First-principles data

compound	space group	case	method	result
YZr2Co2NiSb3	P3m1, no. 156	-	r2SCAN	lattice thermal conductivity in its best direction at 300 K by the Boltzmann equation in r2SCAN 10.89 W/(m K)
Ra2HfSe2S2	I4/mmm, no. 139	-	r2SCAN+rVV10 shifted to the HSE06 gap	calculated onset above band gap 0.92 eV; onset of direct absorption at 10 per μm 2.70 eV; direct absorption at 589 nm 0.56 per μm; efficiency of an ideal solar cell 0.5 μm thick by direct absorption 16.0 %
SrPt4Ga2	P4_2/mnm, no. 136	neutral Sr vacancy (VSr), relative to the pure elements, supercell of 28 atoms	PET-OMAD-S (machine-learned potential)	formation energy 2.90 eV
LaY3N4	P2/c, no. 13	-	r2SCAN	distance to the next valence band 0.00 eV
ScPtGaSi	Amm2, no. 38	-	r2SCAN	states at Fermi level with spin-orbit coupling 0.27 per eV per atom
BaInCrF6	P3m1, no. 156	-	r2SCAN+U shifted to the HSE06 gap	refractive index at 589 nm (across c) 1.80; refractive index at 589 nm (along c) 1.78
half-Heusler DyNiSb	-	temperature: 300 K	r2SCAN	cubic forces at classical thermal displacements percent of harmonic 14; four phonon percent of heat carrying phonons scattering 8; tunnelling percent of conductivity 1
CaCu2Zn2	I4/mmm, no. 139	-	r2SCAN	unscreened plasma energy of free electrons 6.10 eV; least unscreened plasma energy over polarisations 4.72 eV; lowest plasmon 11.20 eV; plasmonic quality −ε1/ε2 at 633 nm 2.2; sunlight absorbed by an opaque piece 18 %; daylight through a 10 nm film 40 %
Gd2Zr2O7	C2/m, no. 12	-	r2SCAN	volume 16.8 Å³/atom
Cs2InP	Amm2	-	PBEsol	formation energy -0.27 eV/atom
NpO2(IO3)2	P2_1/c, no. 14	-	HSE06	calculated band gap 3.41 eV
TlTaS3	Pnma	(100) surface, ending in Tl (out of TlS) over S, half a plane of S, Ta, TlS, S (out of TlS) and Ta	r2SCAN	empty surface states below conduction bottom 0.29 eV; tensile surface stress averaged over directions 0.1 N/m
Ni6Al5Si	Cmmm, no. 65	-	HSE06	calculated band gap 0.00 eV
CaLaY2Sb4	P2/m	-	r2SCAN+rVV10	mean Bader basin volume (Ca) 15.1 Å³; mean Bader basin volume (La) 23.9 Å³; mean Bader basin volume (Y) 17.1 Å³; mean Bader basin volume (Sb) 44.8 Å³
Zr4PdCu3	Cm, no. 8	-	r2SCAN	mean Bader charge (Zr) 1.33 e; mean Bader charge (Pd) -1.70 e; mean Bader charge (Cu) -1.20 e
3R-LaCuO2	-	under uniaxial strain of +1% in the [11-20] direction	HSE06	calculated band gap 3.83 eV
wurtzite AlN	P63mc	Ca on Al's site next to interstitial H	HSE06	net spin moment (charge +1) 1 μB; net spin moment (charge 0) 0 μB; net spin moment (charge -2) 0 μB
Ni2O3	R-3c, no. 167	-	r2SCAN	largest atomic moment 0.94 μB; magnetisation 0.52 T; size of the spin polarisation at Fermi level 100 %; lead of parallel spins over the best other order 8 meV per magnetic atom
LuBO3	Cmcm, no. 63	-	r2SCAN	shear modulus 109 GPa; Young's modulus 274 GPa
La5InS8	I-4, no. 82	-	r2SCAN	highest phonon frequency 296 cm-1; highest longitudinal phonon frequency at gamma 296 cm-1; mean phonon frequency 157 cm-1; Debye temperature of the mean phonon frequency 301 K; widest phonon gap 0 cm-1; zero point energy 29.2 meV/atom
HfTiSb	P4/nmm, no. 129	-	r2SCAN	plasma frequency 3.63 eV; rms Fermi velocity 4.15 ×10⁵ m/s; resistivity times mean free path 16.5 ×10⁻¹⁶ Ω m²; lowest plasma frequency 2.45 eV; highest plasma frequency 4.09 eV; resistivity times mean free path along best axis 13.3 ×10⁻¹⁶ Ω m²
ZrTaO4	P2_1/c, no. 14	-	r2SCAN	percent change of axes for 1 percent of volume (a) 0.35; percent change of axes for 1 percent of volume (b) 0.42; percent change of axes for 1 percent of volume (c) 0.27
Cu2UO2(PO4)2	C2/m, no. 12	-	HSE06	sizes of the largest moments within atomic spheres (Cu) 0.79 μB
Ba2S3	I41md	-	r2SCAN+rVV10	bulk modulus 40 GPa
Sc4GaAs5	Imm2, no. 44	-	OFR2	volume 26.7 Å³/atom
Cs2NaMnO4	P2_1/m, no. 11	-	r2SCAN+U	mean Bader charge (Cs) 0.85 e; mean Bader charge (Na) 0.88 e; mean Bader charge (Mn) 1.93 e; mean Bader charge (O) -1.13 e
SnTaS2	P-6m2	-	r2SCAN	interband ε2 (0.5 eV) 16; interband ε2 (0.75 eV) 5.9; interband ε2 (1 eV) 13; interband ε2 (1.25 eV) 10; interband ε2 (1.5 eV) 9.0; interband ε2 (2 eV) 9.4
C10H18Cl2CoN6	P-1, no. 2	-	HSE06	calculated least direct gap 3.92 eV
Sr2PbO4	Pbam, no. 55	-	HSE06	complexity factor of the electrons in HSE06 1; electron mass in HSE06, in the lightest direction 0.32 mₑ; electron mass in HSE06, in the heaviest direction 0.46 mₑ; least vertical distance from the electrons' band to the next, near its edge, in HSE06 1.14 eV; assured complexity factor of the electrons in HSE06 1; assured density-of-states mass of the electrons in HSE06 0.40 mₑ
Li7BiSe2	P63/mmc	-	r2SCAN	volume 19.4 Å³/atom
BaCaMgBi2	Cmc2_1, no. 36	-	r2SCAN+rVV10	field gradient Vzz (Ba) -2.85 ×10²¹ V/m²; field gradient's asymmetry (Ba) 0.93; quadrupole coupling size (Ba) 16.3 MHz; highest NQR line (Ba) 9.23 MHz; field gradient Vzz (Ca) 1.17 ×10²¹ V/m²; field gradient's asymmetry (Ca) 0.19
Ca6Ni5O15	P21	-	r2SCAN+U	shear modulus 59.0 GPa; Young's modulus 151 GPa; Poisson ratio 0.28; density 4.34 g/cm³; hydrostatic bulk modulus 114 GPa; universal anisotropy index 0.44